First-principles data

compound	space group	system	functional	result
Ti2GeSi	Amm2	-	DFT (r2SCAN)	electronic density of states at the Fermi level N(EF) 0.31 per eV per atom
HfN₃Ti₂	Immm, #71	-	r2SCAN with the coupling to phonons	γ (r2SCAN) 10.12 mJ/(mol K²)
Hf₂NZr	C222₁, #20	-	DFT (r2SCAN)	crystallographic density Dx 10.85 g/cc; energy above the lowest-energy combination of other phases 1 meV atom⁻¹; cohesive energy of the solid 6.85 eV/atom; D(EF) 0.29 per eV per atom
MgIn2GaSn2	Ibam	-	DFT (r2SCAN)	unscreened Drude plasma energy 5.26 eV; smallest principal value of unscreened ħω_p 3.95 eV; lowest plasmon energy ħω_pl 12.32 eV; negative of the ratio of the real to the imaginary part of the permittivity at 633 nm 0.82; solar-weighted absorptance of an optically thick sample 22 %; VLT (10 nm film) 12 %
MnO₁₂Te₃Tl₂	R3̄m, #166	-	DFT (r2SCAN)	energy above the hull (EAH) 0.0 meV atom⁻¹; cohesive energy of the solid 3.89 eV/atom; crystallographic density Dx 6.87 g/cc; spin-orbit-corrected formation energy per atom -1.170 eV/atom
AgPt₂V	P4/mmm, #123	-	DFT (r2SCAN)	V-projected spin moment magnitude from a calculation with spin-orbit coupling 1.25 μB
In4SeS4	I4/m	-	DFT (PBEsol)	E_f -0.50 eV/atom
Al₆NiRu₅	Immm, #71	-	DFT (r2SCAN)	intensity reflection coefficient at 450 nm 41 %; intensity reflection coefficient at 550 nm 39 %; intensity reflection coefficient at 633 nm 40 %; intensity reflection coefficient at 650 nm 41 %
Ga₅Mg	Cmmm, #65	-	DFT (r2SCAN)	mean atomic volume 17.9 A^3/atom
Ga₂InLa	P4/mmm, #123	-	DFT (r2SCAN)	unscreened Drude plasma energy 5.86 eV; smallest principal value of unscreened ħω_p 5.54 eV; lowest plasmon energy ħω_pl 12.81 eV; negative of the ratio of the real to the imaginary part of the permittivity at 633 nm 0.80; solar-weighted absorptance of an optically thick sample 27 %; VLT (10 nm film) 19 %
Al₃As₂B₃Sb₄	P3m1, #156	-2.4% equibiaxial strain in (0001), other strain components zero	hybrid DFT (HSE06)	density of states N(E) averaged over approximately EF ± 0.4 eV 0.098 states/eV per atom; energy relative to the unstrained structure 14.71 meV atom⁻¹; average in-plane normal stress (+ tensile, − compressive) -4.690 GPa
CoGaO₄Rh	P4₁22, #91	-	r2SCAN+U	elastic shear modulus 72.1 GPa; Young's modulus 193 GPa; Poisson's ratio ν 0.34; crystallographic density Dx 6.53 g/cc; bulk modulus B 198 GPa; universal anisotropy factor AU 0.30
Fddd Ag2SO4(011) on Im-3 IrP3(110)	-	-	r2SCAN+rVV10 with HSE06 band edges	valence-band offset (film minus the substrate) -2.36 eV; conduction-band offset (film minus the substrate) 0.106 eV
Lu0.5Ho1.5Ge2O7	P41212	random alloy	DFT (r2SCAN)	energy of mixing 0.2 meV atom⁻¹; enthalpic interaction parameter 0.006 eV per shared site; crystallographic density Dx 6.98 g/cc; excess volume relative to Vegard's law 0.0 %
MgCoSb	F-43m	-	hybrid DFT (HSE06)	lowest optical-branch frequency at the BZ center (negative for an imaginary mode) 193.0 cm^-1
B₂CaIr₂Rh	Cmmm, #65	-	DFT (r2SCAN)	electric field gradient Vzz at B -0.17 ×10²¹ V/m²; abs(CQ) for B 0.170 MHz; frequency of the uppermost B NQR line 0.085 MHz